NaAgO [I4/mmm]
functional: DFT (r2SCAN)
cell volume V: 407.3 Å³
number of atoms in the cell: 24